{"formula": "MoBeB", "sg": "P6_3/mmc, no. 194", "xc": "DFT (LDA)", "conventional cell volume [Å³]": 53.76, "number of atoms in the cell": 6}
{"formula": "Cu3Bi", "sg": "Pmmn, no. 59", "xc": "DFT-r2SCAN", "unit cell volume (8 atoms) [Å³]": 129.1}
{"formula": "Ba2Pb2Zr3NbO12", "sg": "I4mm, no. 107", "xc": "DFT-PBEsol", "cell volume [Å³]": 566.8, "number of formula units Z": 2}
{"formula": "Cd2SeTe", "sg": "P3m1, no. 156", "xc": "DFT-r2SCAN", "unit cell volume [Å³]": 128.0, "number of formula units Z": 1}